## full-Heusler Ru<sub>2</sub>TiSi (110), 10.5 Å film
optB88-vdW results
density of states within about 0.2 eV of the Fermi level: 0.420 states/eV per atom

## Zn<sub>6</sub>TiHf [P4/mmm]
r2SCAN results
plasma frequency: 3.41 eV
rms Fermi velocity: 3.36 ×10⁵ m/s
resistivity times mean free path: 15.9 ×10⁻¹⁶ Ω m²
lowest plasma frequency: 3.09 eV
highest plasma frequency: 3.56 eV
resistivity times mean free path along best axis: 14.8 ×10⁻¹⁶ Ω m²

## Hg<sub>2</sub>MgSe<sub>2</sub>S [Cmc2<sub>1</sub>]
r²SCAN+rVV10 results
energy above hull: 85 meV/atom
cohesive energy: 2.61 eV/atom
density: 6.38 g/cm³
formation energy with spin-orbit coupling: -0.658 eV/atom

## HgCuAgSiS<sub>4</sub> [I-4]
r2SCAN results
magnetic moment: 0.00 μB/atom